compound, space group, functional, result
InAg₂TlSe₄, I4̄, r²SCAN+rVV10, Tl 6s partial density of states at the Fermi level per eV per Tl atom 0.00; Tl 6p partial density of states at the Fermi level per eV per Tl atom 0.00; Ag 4d partial density of states at the Fermi level per eV per Ag atom 0.003; In 5s partial density of states at the Fermi level per eV per In atom 0.00; In 5p partial density of states at the Fermi level per eV per In atom 0.00; Se 4p partial density of states at the Fermi level per eV per Se atom 0.004
RhNiScY, F4̄3m, r2SCAN, Y 4d partial density of states at the Fermi level per eV per Y atom 0.43; Sc 3d partial density of states at the Fermi level per eV per Sc atom 0.42; Ni 3d partial density of states at the Fermi level per eV per Ni atom 0.49; Rh 4d partial density of states at the Fermi level per eV per Rh atom 0.43
HfMnP, Pnma, r2SCAN, Hf 5d partial density of states at the Fermi level per eV per Hf atom 0.23; Mn 3d partial density of states at the Fermi level per eV per Mn atom 0.32; P 3p partial density of states at the Fermi level per eV per P atom 0.034
TiVSnC, P-3m1, r2SCAN, Ti 3d partial density of states at the Fermi level per eV per Ti atom 0.59; V 3d partial density of states at the Fermi level per eV per V atom 0.95; Sn 5s partial density of states at the Fermi level per eV per Sn atom 0.027; Sn 5p partial density of states at the Fermi level per eV per Sn atom 0.16; C 2p partial density of states at the Fermi level per eV per C atom 0.061
MgIr2Al3, Cmmm, r2SCAN, Ir 5d partial density of states at the Fermi level per eV per Ir atom 0.24; Al 3p partial density of states at the Fermi level per eV per Al atom 0.20
PtCa₃Si₃, C2/m, r2SCAN, Ca 3d partial density of states at the Fermi level per eV per Ca atom 0.22; Pt 5d partial density of states at the Fermi level per eV per Pt atom 0.25; Si 3p partial density of states at the Fermi level per eV per Si atom 0.28
SnRh₄Sc₅, P4/mmm, r2SCAN, Sc 3d partial density of states at the Fermi level per eV per Sc atom 0.29; Rh 4d partial density of states at the Fermi level per eV per Rh atom 0.16; Sn 5s partial density of states at the Fermi level per eV per Sn atom 0.042; Sn 5p partial density of states at the Fermi level per eV per Sn atom 0.20
Sn₂MnTl₃Se₆, C2/m, r²SCAN+rVV10, Tl 6s partial density of states at the Fermi level per eV per Tl atom 0.021; Tl 6p partial density of states at the Fermi level per eV per Tl atom 0.16; Mn 3d partial density of states at the Fermi level per eV per Mn atom 0.15; Sn 5s partial density of states at the Fermi level per eV per Sn atom 0.34; Sn 5p partial density of states at the Fermi level per eV per Sn atom 0.018; Se 4p partial density of states at the Fermi level per eV per Se atom 0.22